DFT results

MnIn2O5 in Pnma
functional: r2SCAN+U shifted to the HSE06 gap
calculated onset above band gap: 0.06 eV
onset of direct absorption at 10 per μm: 2.85 eV
direct absorption at 589 nm: 0.00 per μm
efficiency of an ideal solar cell 0.5 μm thick by direct absorption: 9.0 %

CdRhIO6 in P-31c
functional: r2SCAN shifted to the HSE06 gap
calculated onset above band gap: 0.57 eV
onset of direct absorption at 10 per μm: 3.36 eV
direct absorption at 589 nm: 0.00 per μm
efficiency of an ideal solar cell 0.5 μm thick by direct absorption: 5.3 %